Calculated properties

Formula & Symmetry & Functional & Result \\
\hline
Se5 Ta2 & P2$_{1}$/m & r2SCAN+rVV10 & unit cell volume 1250 Å³; number of atoms in the cell 56; volume per atom 22.32 Å³ \\
Al2 Ga2 N3 Sb1 & Cmm2 & DFT (LDA) & volume of the unit cell 227.9 Å³; number of formula units Z 2 \\
Co2 Fe1 Ni4 Pt1 & P4mm & EAM (force field) & unit-cell volume (8 atoms) 90.27 Å³ \\
Al1 Ni2 Sc1 & P6$_{3}$/mmc & DFT (r2SCAN) & volume of the unit cell 113.4 Å³; number of formula units Z 2 \\
TaPd6Ni2 & C2/m & DFT (r2SCAN) & cell volume (18 atoms) 255.9 Å³ \\
O1 Rb1 Si1 & I4/mmm & DFT-PBEsol & unit-cell volume 303.1 Å³; number of formula units Z 4 \\
Sc2VIr5B2 & P4/mbm & DFT (r2SCAN) & unit-cell volume (20 atoms) 269.0 Å³; volume per atom 13.45 Å³ \\
Pb1 Ti3 & Pm$\bar{3}$m & EAM (force field) & unit cell volume (Z = 1) 87.19 Å³; volume per atom 21.80 Å³ \\